Calculations on cubic Au7Rh [Fm-3m] with DFT (r2SCAN) yield an imaginary part of the interband dielectric function at 3 eV of 7.6 and an imaginary part of the interband dielectric function at 5 eV of 5.6. Calculations on free holes in tetragonal ZnCdMg2Se4 [I-42m] with HSE06 with spin–orbit coupling yield an absolute Seebeck coefficient S(T = 300 K) at doping level N = 1e+18 cm⁻³ of 545 μV K⁻¹, an absolute Seebeck coefficient S(T = 300 K) at doping level N = 1e+19 cm⁻³ of 349 μV K⁻¹, an absolute Seebeck coefficient S(T = 300 K) at doping level N = 1e+20 cm⁻³ of 167 μV K⁻¹ and an absolute Seebeck coefficient S(T = 300 K) at doping level N = 1e+21 cm⁻³ of 56 μV K⁻¹. Calculations on hexagonal Hg2Th [P63/mmc] with DFT (r2SCAN) yield a thorium 6d density of states at the Fermi energy per eV per thorium atom of 0.47, a thorium 5f density of states at the Fermi energy per eV per thorium atom of 0.11 and a mercury 5d density of states at the Fermi energy per eV per mercury atom of 0.013. With DFT (r2SCAN), we obtain for hexagonal AlTa4C2S [P-6m2] a N(EF) including spin-orbit coupling of 0.26 per eV per atom and a binding energy per atom relative to free atoms (SOC included) of 7.14 eV atom⁻¹. Calculations on orthorhombic Cd3Ti [Pmmn] with MS0 yield a density of states within about 0.2 eV of the Fermi energy of 0.861 states/eV per atom. Calculations on MnPO4 [C2/c] (at 600 K) with r²SCAN+U yield an a-axis lattice thermal conductivity of a single 100 nm grain of 4.1 W/m-K, a lattice thermal conductivity along the b axis within a single 100 nm grain of 3.9 W/m-K and a lattice contribution to the thermal conductivity along c within one grain of size 100 nm of 2.8 W/m-K. With r²SCAN+rVV10, we obtain for the (111) surface of Ag3BiTe4 [C2/m] a surface formation energy of 0.47 J/m^2. With DFT (r2SCAN), we obtain for Sc4IrAg3 [P4/mmm] a scandium 3d density of states at the Fermi energy per eV per scandium atom of 0.82, an iridium 5d density of states at the Fermi energy per eV per iridium atom of 0.66 and a silver 4d density of states at the Fermi energy per eV per silver atom of 0.077. With r²SCAN shifted to the HSE06 gap, we obtain for monoclinic Zn2CdO3 [Cc] a theoretical blueshift of the absorption onset from the bandgap of 0.01 eV, a direct optical absorption onset E_onset at 10 μm⁻¹ of 2.25 eV, a direct-transition absorption coefficient α(589 nm) of 8.9 per μm and an ideal solar cell efficiency for a 0.5 μm thick absorber with direct absorption only of 28.2 %. Calculations on CaIn2P2 [P63/mmc] with DFT (r2SCAN) yield an electronic contribution to the dielectric constant from r2SCAN of 10.08. With hybrid DFT (HSE06), we obtain for monoclinic CdHgO2 [C2/m] (carriers: both) a mh* in the lightest direction (HSE06) of 0.91 m₀, a largest principal hole effective mass (HSE06) of 3.47 m₀, an assured HSE06 hole DOS effective mass of 1.70 m₀, a valence band complexity factor Nv*K* from HSE06 of 3.7, an assured hole complexity factor calculated with the HSE06 hybrid functional of 2.0 and a smallest HSE06 direct gap between the top two valence bands near the band edge of 0.08 eV. Calculations on orthorhombic GaZnCu [Pnma] with DFT (r2SCAN) yield a ρλ figure of merit along the worst transport axis of 12.6 ×10⁻¹⁶ Ω m². With DFT (r2SCAN), we obtain for the neutral P vacancy (VP) in monoclinic BaIn2P4O14 [C2/c] (8f position, fractional coordinates 0.22, 0.04, 0.3, phosphorus-rich environment) a formation energy of 11.24 eV. With DFT (r2SCAN), we obtain for rhombohedral In2Li3(0001) [R-3m] (outermost layer Li, subsurface Li and In) a work function φ of 2.88 eV. With DFT (r2SCAN), we obtain for melt-quenched amorphous Si0.42Al0.3Mg0.15Y0.13O1.169N0.311 (remark: a learned potential made the glass) a form. energy of -2.682 eV atom⁻¹. With PBEsol+DMFT, we obtain for tetragonal NiMn7N2 [P4/mmm] (in the Mn7PdN2 lattice) a largest paramagnetic-state d-shell local moment at long times of 3.176 μB and a largest unscreened (instantaneous) d-shell local moment of 3.422 μB.